Calculated properties

| crystal | space group | theory | result |
|---|---|---|---|
| Mo1 Ru1 Ti6 | I4/mmm | r²SCAN | ρλ product along the least favorable axis 22.3 ×10⁻¹⁶ Ω m² |
| C1 Cu1 La1 | C2/m | r²SCAN | ρλ product along the least favorable axis 25.9 ×10⁻¹⁶ Ω m² |
| Cu1 Ti1 Zr1 | P4/mmm | r²SCAN | ρλ product along the least favorable axis 38.9 ×10⁻¹⁶ Ω m² |
| Co1 Ni1 V1 Zn1 | P4mm | r²SCAN | ρλ product along the least favorable axis 19.2 ×10⁻¹⁶ Ω m²; current spin polarisation P 34 % |
| Cr1 O10 Pa4 | P$\bar{1}$ | r²SCAN | ρλ product along the least favorable axis 97.7 ×10⁻¹⁶ Ω m²; current spin polarisation P -100 % |
| Al2 Pd5 Si1 | Pbam | r²SCAN | ρλ product along the least favorable axis 18.5 ×10⁻¹⁶ Ω m² |
| Al1 Ga1 Zn1 | C2/m | r²SCAN | ρλ product along the least favorable axis 9.36 ×10⁻¹⁶ Ω m² |
| In1 La2 Ni4 P3 | P$\bar{4}$m2 | r²SCAN | ρλ product along the least favorable axis 25.7 ×10⁻¹⁶ Ω m² |
| NiMnSe4 | P2/m | r²SCAN+rVV10 | ρλ product along the least favorable axis 40.3 ×10⁻¹⁶ Ω m² |
| In12Ga6Bi | P-1 | r²SCAN | ρλ product along the least favorable axis 21.9 ×10⁻¹⁶ Ω m² |
| In2 Pt1 Sr8 | C2/m | r²SCAN | ρλ product along the least favorable axis 56.1 ×10⁻¹⁶ Ω m²; current spin polarisation P 7 % |
| As1 Ga1 La2 | Cmcm | r²SCAN+rVV10 | ρλ product along the least favorable axis 304 ×10⁻¹⁶ Ω m² |
| La2Pd2Ag | P4/mbm | r²SCAN | ρλ product along the least favorable axis 18.8 ×10⁻¹⁶ Ω m² |
| Ag1 Ru1 Y2 | P4/mmm | r²SCAN | ρλ product along the least favorable axis 17.2 ×10⁻¹⁶ Ω m² |
| Ir1 Y5 Zn4 | P4/mmm | r²SCAN | ρλ product along the least favorable axis 19.6 ×10⁻¹⁶ Ω m² |
| Cu1 Ge1 Tb1 | P6$_3$mc | r²SCAN | ρλ product along the least favorable axis 94.7 ×10⁻¹⁶ Ω m² |
| MgFe6Ga6 | Immm | r²SCAN | ρλ product along the least favorable axis 28.7 ×10⁻¹⁶ Ω m² |
| Ag13 Pd3 | Amm2 | r²SCAN | ρλ product along the least favorable axis 12.5 ×10⁻¹⁶ Ω m² |
| B2 Co3 Sm1 | P6/mmm | r²SCAN | ρλ product along the least favorable axis 35.6 ×10⁻¹⁶ Ω m² |
| Ag6 Pd1 Pt2 | C2/m | r²SCAN | ρλ product along the least favorable axis 16.1 ×10⁻¹⁶ Ω m² |
| Mg1 Pt3 | Cmmm | r²SCAN | ρλ product along the least favorable axis 8.66 ×10⁻¹⁶ Ω m² |
| Ag2 Ni1 Zn5 | I4/mmm | r²SCAN | ρλ product along the least favorable axis 11.1 ×10⁻¹⁶ Ω m² |
| Ba2 P1 Pd6 Si1 | R$\bar{3}$m | r²SCAN | ρλ product along the least favorable axis 33.2 ×10⁻¹⁶ Ω m² |
| Pt2Cu3Zn8 | C2/m | r²SCAN | ρλ product along the least favorable axis 15.3 ×10⁻¹⁶ Ω m² |